First-principles data

Task: estimate the DFT (r2SCAN) result for Sr2AuSn (P2_1/m, monoclinic).
Answer: interband imaginary permittivity ε″ at 0.5 eV 13, interband imaginary permittivity ε″ at 0.75 eV 12, interband imaginary permittivity ε″ at 1 eV 15, interband imaginary permittivity ε″ at 1.25 eV 14, interband imaginary permittivity ε″ at 1.5 eV 25 and interband imaginary permittivity ε″ at 2 eV 13

Task: estimate the DFT (r2SCAN) result for Cu2Sn3 (P63/mmc).
Answer: interband imaginary permittivity ε″ at 0.5 eV 125, interband imaginary permittivity ε″ at 0.75 eV 88, interband imaginary permittivity ε″ at 1 eV 61, interband imaginary permittivity ε″ at 1.25 eV 38, interband imaginary permittivity ε″ at 1.5 eV 34 and interband imaginary permittivity ε″ at 2 eV 20

Task: estimate the DFT (r2SCAN) result for LaScIr (P4/nmm, tetragonal).
Answer: interband imaginary permittivity ε″ at 0.5 eV 51, interband imaginary permittivity ε″ at 0.75 eV 30, interband imaginary permittivity ε″ at 1 eV 18, interband imaginary permittivity ε″ at 1.25 eV 17, interband imaginary permittivity ε″ at 1.5 eV 15 and interband imaginary permittivity ε″ at 2 eV 14

Task: estimate the DFT (r2SCAN) result for Ti3Ni3Rh (P63/m).
Answer: interband imaginary permittivity ε″ at 3 eV 24 and interband imaginary permittivity ε″ at 5 eV 10

Task: estimate the DFT (r2SCAN) result for LaZn5Ga7 (Imm2, orthorhombic).
Answer: interband imaginary permittivity ε″ at 3 eV 14 and interband imaginary permittivity ε″ at 5 eV 3.7

Q: What does DFT (r2SCAN) give for CaPtSn (P-62m, hexagonal)?
A: The interband imaginary permittivity ε″ at 0.5 eV is 67, the interband imaginary permittivity ε″ at 0.75 eV is 26, the interband imaginary permittivity ε″ at 1 eV is 28, the interband imaginary permittivity ε″ at 1.25 eV is 28, the interband imaginary permittivity ε″ at 1.5 eV is 17 and the interband imaginary permittivity ε″ at 2 eV is 17.

Q: What does DFT (r2SCAN) give for Ca2NiIn3 (Pmm2)?
A: The interband imaginary permittivity ε″ at 3 eV is 8.5 and the interband imaginary permittivity ε″ at 5 eV is 5.2.

Q: What does DFT (r2SCAN) give for TbCoSi (P4/nmm, tetragonal)?
A: The interband imaginary permittivity ε″ at 3 eV is 9.2 and the interband imaginary permittivity ε″ at 5 eV is 8.9.

Q: What does DFT (r2SCAN) give for Li2PtSi3 (P6_3/mmc, hexagonal)?
A: The interband imaginary permittivity ε″ at 0.5 eV is 8.4, the interband imaginary permittivity ε″ at 0.75 eV is 7.6, the interband imaginary permittivity ε″ at 1 eV is 7.7, the interband imaginary permittivity ε″ at 1.25 eV is 10, the interband imaginary permittivity ε″ at 1.5 eV is 28 and the interband imaginary permittivity ε″ at 2 eV is 28.

Q: What does DFT (r2SCAN) give for CaCu6Sn2 (P4/mmm, tetragonal)?
A: The interband imaginary permittivity ε″ at 3 eV is 7.5 and the interband imaginary permittivity ε″ at 5 eV is 6.1.

Task: estimate the DFT (r2SCAN) result for TbCd3 (Cmcm, orthorhombic).
Answer: interband imaginary permittivity ε″ at 0.5 eV 63, interband imaginary permittivity ε″ at 0.75 eV 46, interband imaginary permittivity ε″ at 1 eV 33, interband imaginary permittivity ε″ at 1.25 eV 30, interband imaginary permittivity ε″ at 1.5 eV 24 and interband imaginary permittivity ε″ at 2 eV 14

Task: estimate the DFT (r2SCAN) result for ordered Ta3Ga0.5Al0.5 (R-3, rhombohedral).
Answer: interband imaginary permittivity ε″ at 0.5 eV 100, interband imaginary permittivity ε″ at 0.75 eV 58, interband imaginary permittivity ε″ at 1 eV 29, interband imaginary permittivity ε″ at 1.25 eV 27, interband imaginary permittivity ε″ at 1.5 eV 24 and interband imaginary permittivity ε″ at 2 eV 27